crystal; space group; method; remark; result
MnZn; No. 221; r2SCAN; "not the ground state; doubtful"; "unit cell volume 28.55 Å³; number of atoms in the cell 2"
K2VCl3F; Immm; LDA; not the ground state; "cell volume (Z = 2) 298.9 Å³; volume per atom 21.35 Å³"
Ba2ZnSb2; No. 72; r2SCAN; -; "unit cell volume (Z = 4) 723.6 Å³; volume per atom 36.18 Å³"
TaWSi4; No. 181; r2SCAN; -; "cell volume 249.1 Å³; number of formula units Z 3"
Co3NiGe4; No. 12; r2SCAN; -; cell volume V (Z = 2) 208.4 Å³
V2Pt; No. 63; PBE; -; "volume of the conventional unit cell 174.4 Å³; number of formula units Z 4; volume per atom 14.53 Å³"
pyrochlore Sm2Tc2O7; -; r2SCAN; -; "unit cell volume 1111 Å³; number of formula units Z 8"
ZrMoC2; P63/mmc; r2SCAN; -; "cell volume V 183.5 Å³; number of formula units Z 4"
K2ScInO4; P2/m; MACE-MPA-0+D3(BJ) (machine-learned potential); -; "cell volume V (Z = 1) 113.8 Å³; volume per atom 14.23 Å³"
C14N2H6SeS; P1; rVV10; -; volume of the conventional unit cell (24 atoms) 272.3 Å³
Ba3Re2O7; No. 139; r2SCAN+rVV10; -; "cell volume 346.6 Å³; number of formula units Z 2; volume per atom 14.44 Å³"
NaSrLaBr6; No. 143; HSE06; -; volume of the conventional unit cell (Z = 1) 265.5 Å³
WPt4Ni3; I4/mmm; PBEsol; -; "unit-cell volume 214.3 Å³; number of atoms in the cell 16"
NbV2Rh3; No. 123; r2SCAN; -; "unit cell volume 84.80 Å³; number of atoms in the cell 6"
CsRbMgSe2; I-4m2; LDA; -; "unit-cell volume 340.5 Å³; number of formula units Z 2"
ZrSnS4; P-4m2; r2SCAN; -; "unit cell volume 571.4 Å³; number of formula units Z 4; volume per atom 23.81 Å³"
inverse spinel CoFe2O4; No. 74; r2SCAN+U; -; volume of the conventional unit cell (Z = 4) 296.2 Å³
Pb5Si3; No. 38; PBEsol; -; "unit cell volume 508.0 Å³; number of atoms in the cell 16"
CaLaPdAg; No. 216; r2SCAN; -; "unit cell volume (Z = 4) 395.2 Å³; volume per atom 24.70 Å³"
VTiSiC3; No. 156; WC; -; unit cell volume (Z = 1) 69.55 Å³
beta-CuI; No. 164; PET-OMat-S+D3(BJ) (machine-learned potential); -; "unit cell volume 99.98 Å³; number of atoms in the cell 4; volume per atom 25.00 Å³"
BaAg2P4; No. 70; HSE06; -; "volume of the unit cell 1301 Å³; number of atoms in the cell 56"
RuRh4Al5; No. 123; HSE06; -; volume of the conventional unit cell (10 atoms) 130.8 Å³
Sc5AgAu4; No. 123; r2SCAN; -; volume of the unit cell (Z = 1) 195.6 Å³